* AlAsGa<sub>2</sub>N<sub>2</sub> (space group Imm2): DFT (r2SCAN) density 5.233 g/cm³, mean distance to the nearest neighbour 2.006 Å, lattice constant a 3.439 Å, lattice constant b 10.27 Å, lattice constant c 4.843 Å, mean distance from the N site to its 4 nearest neighbours 1.990 Å
* ordered CdSe<sub>0.125</sub>Te<sub>0.875</sub> (space group R3m), neutral vacant Te site (site 4 of 7), 48-atom supercell, elemental reference states: DFT (LDA) (remark: doubtful: it includes the strain energy of another functional's geometry) formation energy 3.19 eV
* Al<sub>3</sub>PtTi<sub>12</sub> (space group P4/mmm): DFT (r2SCAN) log moment slope with log volume 14.3, hydrostatic bulk modulus 119 GPa
* BrCl<sub>5</sub>MnTl<sub>2</sub> (space group I4mm), keeping the Cs<sub>2</sub>MnCl<sub>5</sub>Br lattice: DFT (r2SCAN) magnetic moment 0.33 μB/atom
* orthorhombic Y2TiO5 (space group Pnma): DFT (r2SCAN) specific heat at 300 K 0.509 J/(g K)
* amorphous O<sub>66.67</sub>Si<sub>33.33</sub>, Pt interstitial, average over sites: hybrid DFT (HSE06) (remark: this method failed its lab check; a learned potential made the glass; HSE06 spreads holes too much in silica) transition level above valence band (+2/+1) 1.25 eV, transition level below conduction band (+2/+1) 6.25 eV, transition level above valence band (+1/0) 3.00 eV, transition level below conduction band (+1/0) 4.50 eV, transition level above valence band (0/-1) 6.00 eV, transition level below conduction band (0/-1) 1.50 eV
* PbTe<sub>3</sub>Zn<sub>2</sub> (space group Imm2): optB88-vdW electron effective mass 0.25 m_e
* InGaS2 (space group R3m): SevenNet-l3i5+D3(BJ) (machine-learned potential) lowest optical phonon at the zone centre (negative if imaginary) 47.02 cm⁻¹
* AgGaO<sub>2</sub> (silver gallate) (space group I-42d): DFT (r2SCAN) hole mass (in the ab plane) 2.3 m_e
* Cu<sub>5</sub>Pd<sub>6</sub>Sn (space group Cmmm), Mössbauer signal from 119Sn nuclei: DFT (r2SCAN) isomer shift against CaSnO3 or SnO2 (Sn) 1.45 mm/s, quadrupole splitting (Sn) 0.03 mm/s
* BaLi<sub>2</sub>MgO<sub>8</sub>P<sub>2</sub> (space group P-3): DFT (r2SCAN) bulk modulus 94 GPa
* HfMnSe<sub>5</sub>Sr<sub>2</sub> (space group Cmc2<sub>1</sub>): r2SCAN+rVV10 mean phonon frequency (Sr) 107 cm-1, mean phonon frequency (Mn) 167 cm-1, mean phonon frequency (Hf) 99 cm-1, mean phonon frequency (Se) 139 cm-1
* CsRbAgSb (space group Ama2), +3% biaxial strain in the (001) plane: PET-OMAD-S (machine-learned potential) energy relative to the unstrained cell 7.607 meV/atom, mean in-plane stress, positive in tension 0.977 GPa
* Ac<sub>2</sub>MnO<sub>6</sub>Sn (space group C2/m): r2SCAN+U mean field temperature 24 K, Curie Weiss temperature -60 K, magnon bandwidth 4.5 meV, fastest magnon speed 2.8 km/s, slowest magnon speed 0.32 km/s
* HfO<sub>2</sub>–largely disordered BeTa interface, interfacial oxygen 4.5 nm⁻²: DFT (r2SCAN) (remark: a learned potential made the glass; this method failed its lab check) effective work function 3.731 eV
* Ag<sub>2</sub>Au<sub>9</sub>Ga<sub>4</sub> (space group P-3m1): DFT (r2SCAN) interband ε2 (3 eV) 6.5, interband ε2 (5 eV) 4.6